Computed values

At the r2SCAN+rVV10 level, P63/mmc Zr(0001) on P4/nmm SnO(001) shows a shortest interfacial contact distance of 2.94 angstrom and an interface dipole of 0.536 eV.
According to r2SCAN+rVV10 with HSE06 band edges, F-43m SiGe(110) on P213 OsSi(110) has a band offset VBM(SiGe) − VBM(OsSi) of -0.254 eV and a band offset CBM(SiGe) − CBM(OsSi) of -0.0396 eV.
At the r2SCAN+U level, Ba2FeUO6 (Fm-3m, cubic) shows a magnetization M of 0.60 Bohr magnetons per atom.
At the r2SCAN level, WB2 (R-3m) shows an ε2^inter(0.5 eV) of 44, an ε2^inter(0.75 eV) of 33, an ε2^inter(1 eV) of 27, an ε2^inter(1.25 eV) of 24, an ε2^inter(1.5 eV) of 19 and an ε2^inter(2 eV) of 13.
At the r2SCAN with HSE06 band edges level, interstitial Sc in ScInS2 (R-3m) (remark: further charges may be stable) shows an E_ZPL (electron capture, initial charge +3) of 0.53 eV, a relaxation energy for electron capture in charge state +3 of 0.44 eV, a ⟨ħω⟩ (e⁻ capture, initial q = +3) of 14 meV, a lower limit on the Huang–Rhys factor for electron capture by a center of charge +3 of 32.6 and a classical electron capture barrier ΔEb (initial charge +3) of 0.00 eV.
According to r2SCAN, ScCuSi (P-62m, hexagonal) has a formation energy from the elements of -0.71 eV per atom.
According to r2SCAN+rVV10, C14H18CoN12O8 (P-1, triclinic) has an electron effective mass for density of states calculations of 9.1 mₑ, an effective conduction band density of states (300 K) of 6.9e+20 cm^-3, a separation between the lowest conduction band and the next one of the same spin of 0.05 eV, a spin splitting between the conduction band edges of 0.05 eV, a m*_DOS,h of 15 mₑ and an effective valence band density of states (300 K) of 1.5e+21 cm^-3.
At the r2SCAN+rVV10 level, BaSn2 (P-3m1, trigonal) (temperature: 300) shows a r2SCAN BTE 4ph share of heat-carrying phonon scattering at T = 300 K of 10.5 % and a r2SCAN BTE mean free path Λ50 at 50% thermal conductivity accumulation at 300 K of 24.9 nm.